DFT results

Compound, Symmetry, Functional, Result
Mg2Cd3TeS4, I-4m2, r2SCAN+rVV10, field gradient Vzz (Mg) 0.85 ×10²¹ V/m²; field gradient's asymmetry (Mg) 0.03; quadrupole coupling size (Mg) 4.09 MHz; highest NQR line (Mg) 1.23 MHz; field gradient Vzz (Te) 17.0 ×10²¹ V/m²; field gradient's asymmetry (Te) 0.00
La3Ni3Sb4, I-43d, DFT (r2SCAN), field gradient Vzz (La) 6.97 ×10²¹ V/m²; field gradient's asymmetry (La) 0.00; quadrupole coupling size (La) 34.7 MHz; highest NQR line (La) 7.44 MHz; field gradient Vzz (Ni) 0.43 ×10²¹ V/m²; field gradient's asymmetry (Ni) 0.00
LaTl2Sn, P4/mmm, DFT (r2SCAN), field gradient Vzz (Sn) 22.0 ×10²¹ V/m²; field gradient's asymmetry (Sn) 0.00
CaY2AlN, P4/mmm, DFT (r2SCAN), field gradient Vzz (Al) 0.51 ×10²¹ V/m²; field gradient's asymmetry (Al) 0.00; quadrupole coupling size (Al) 1.81 MHz; highest NQR line (Al) 0.542 MHz; field gradient Vzz (N) 0.28 ×10²¹ V/m²; field gradient's asymmetry (N) 0.00
MgZn7O8, Cm, DFT (r2SCAN), field gradient Vzz (Mg) 0.28 ×10²¹ V/m²; field gradient's asymmetry (Mg) 0.02; quadrupole coupling size (Mg) 1.33 MHz; highest NQR line (Mg) 0.397 MHz
Ti5VC3, Cmmm, DFT (r2SCAN), field gradient Vzz (V) -7.47 ×10²¹ V/m²; field gradient's asymmetry (V) 0.89; quadrupole coupling size (V) 9.40 MHz; highest NQR line (V) 1.84 MHz
Fr2GeTe3O12, R-3m, DFT (r2SCAN), field gradient Vzz (Fr) 3.60 ×10²¹ V/m²; field gradient's asymmetry (Fr) 0.00; field gradient Vzz (Ge) -1.62 ×10²¹ V/m²; field gradient's asymmetry (Ge) 0.00; quadrupole coupling size (Ge) 7.66 MHz; highest NQR line (Ge) 1.28 MHz
C20H8Br2O2, P2_1/c, r2SCAN+rVV10, field gradient Vzz (O) -17.5 ×10²¹ V/m²; field gradient's asymmetry (O) 0.32; quadrupole coupling size (O) 10.8 MHz; highest NQR line (O) 3.19 MHz; field gradient Vzz (Br) 73.6 ×10²¹ V/m²; field gradient's asymmetry (Br) 0.08
SrCu9Ga4, I4/mcm, DFT (r2SCAN), field gradient Vzz (Ga) -4.31 ×10²¹ V/m²; field gradient's asymmetry (Ga) 0.11; quadrupole coupling size (Ga) 17.8 MHz; highest NQR line (Ga) 8.93 MHz
Ta2MnRh9, P4/mmm, DFT (r2SCAN), field gradient Vzz (Ta) -1.73 ×10²¹ V/m²; field gradient's asymmetry (Ta) 0.00; quadrupole coupling size (Ta) 132 MHz; highest NQR line (Ta) 28.4 MHz; field gradient Vzz (Mn) 0.28 ×10²¹ V/m²; field gradient's asymmetry (Mn) 0.00
Ca3Ag2Si4, C2/m, DFT (r2SCAN), field gradient Vzz (Ag) 13.8 ×10²¹ V/m²; field gradient's asymmetry (Ag) 0.58
SrY2CrN4, Cmcm, DFT (r2SCAN), field gradient Vzz (Sr) 4.39 ×10²¹ V/m²; field gradient's asymmetry (Sr) 0.92; quadrupole coupling size (Sr) 32.4 MHz; highest NQR line (Sr) 5.00 MHz; field gradient Vzz (Y) 3.08 ×10²¹ V/m²; field gradient's asymmetry (Y) 0.35
Nb2B, I4/mcm, DFT (r2SCAN), field gradient Vzz (Nb) 5.50 ×10²¹ V/m²; field gradient's asymmetry (Nb) 0.22; quadrupole coupling size (Nb) 42.6 MHz; highest NQR line (Nb) 7.07 MHz; field gradient Vzz (B) 1.38 ×10²¹ V/m²; field gradient's asymmetry (B) 0.00
Ba2Pd3Sn5, Ibam, DFT (r2SCAN), field gradient Vzz (Ba) 2.91 ×10²¹ V/m²; field gradient's asymmetry (Ba) 0.41; quadrupole coupling size (Ba) 16.6 MHz; highest NQR line (Ba) 8.54 MHz
CuAgAl, I4mm, DFT (r2SCAN), field gradient Vzz (Cu) -0.87 ×10²¹ V/m²; field gradient's asymmetry (Cu) 0.00; quadrupole coupling size (Cu) 4.60 MHz; highest NQR line (Cu) 2.30 MHz; field gradient Vzz (Ag) -3.27 ×10²¹ V/m²; field gradient's asymmetry (Ag) 0.00
Ag2Au, Immm, DFT (r2SCAN), field gradient Vzz (Ag) 1.54 ×10²¹ V/m²; field gradient's asymmetry (Ag) 0.26